NbRuFeIn (F-43m); HSE06; cell volume 240.2 Å³; number of atoms in the cell 16
MgZn3W4O16 (C2); HSE06; cell volume 531.2 Å³; number of formula units Z 2
Lu4Te3S3O (C2); r²SCAN; cell volume (Z = 2) 543.4 Å³; volume per atom 24.70 Å³
Sn3SeTe2 (C2/c); PBEsol; cell volume (Z = 4) 707.4 Å³
WC-type HfS (P-6m2); PET-OMat-S (machine-learned potential); cell volume 34.27 Å³; number of atoms in the cell 2
MgFeB4 (Cmmm); r²SCAN; cell volume (Z = 4) 203.5 Å³
Rh2Sn3Pb (Fmm2); r2SCAN+SOC; cell volume (Z = 4) 487.5 Å³
Hf6CN5 (C2/m); r²SCAN; cell volume 282.0 Å³; number of formula units Z 2
chalcopyrite CuGaSe2; r2SCAN+D4; cell volume (Z = 4) 344.4 Å³
Ba4Al6O13 (I-43m); r²SCAN; cell volume (46 atoms) 809.1 Å³; volume per atom 17.59 Å³
KRb3Cl8F4 (I4/mmm); PET-MAD-S 1.6+D3(BJ) (machine-learned potential); cell volume 823.9 Å³; number of formula units Z 2; volume per atom 25.75 Å³
PtNi3HfSi (P3m1); SevenNet-l3i5 (machine-learned potential); cell volume 163.0 Å³; number of formula units Z 2
SiSnO4 (P21/c); r²SCAN; cell volume 117.1 Å³; number of formula units Z 2
Ga2GeI2 (I-4m2); r2SCAN+rVV10; cell volume (10 atoms) 314.2 Å³; volume per atom 31.42 Å³
Hf4CN3 (P-3m1); MACE-MPA-0 (machine-learned potential); cell volume (8 atoms) 95.72 Å³; volume per atom 11.96 Å³
Be2UZrN4 (I-4); r²SCAN; cell volume (Z = 2) 169.8 Å³
TiIrCu (I4mm); r2SCAN-L; cell volume (6 atoms) 84.73 Å³; volume per atom 14.12 Å³
Na2HOCl (P21/m); PBEsol; cell volume 150.2 Å³; number of atoms in the cell 10; volume per atom 15.02 Å³
CuGaAl (F-43m); TPSS; cell volume (12 atoms) 188.3 Å³
In3P2As (I-4m2); HSE06; cell volume (Z = 2) 318.8 Å³
Ba2SnP4 (I-42d); r²SCAN; cell volume (28 atoms) 819.6 Å³
LiTaO2 (R3m); r²SCAN; cell volume (hexagonal axes, Z = 3) 115.0 Å³
SrMg3Pd (P4/mbm); r²SCAN; cell volume 497.4 Å³; number of atoms in the cell 20
rhombohedral LaAlO3 (R-3c); r2SCAN+rVV10; cell volume (hexagonal axes, 30 atoms) 324.6 Å³; volume per atom 10.82 Å³